Simulation summary

Within r2SCAN+U, CaPuTi2O6 (space group Pc) is found to have a cell volume of 234.0 Å³ and a number of atoms in the cell of 20.
B2 RuHf (space group Pm-3m) was studied in PET-OMAD-S (machine-learned potential), where its unit cell volume equals 32.97 Å³ and its number of formula units Z equals 1.
Within r²SCAN, MgSb (space group P63/mmc) is found to have a volume of the unit cell (Z = 2) of 103.9 Å³.
Within r²SCAN, Al4AsSb3 (space group Cmmm) is found to have a conventional cell volume (16 atoms) of 334.5 Å³.